When Mg2Fe3Ga in R-3m is calculated with BLYP (remark: another spin order may be lower), the total magnetic moment per formula unit is 6.03 μB. We ran r2SCAN on YNiBO4 in Pnma and found that its magnetic moment is 0.00 μB/formula unit.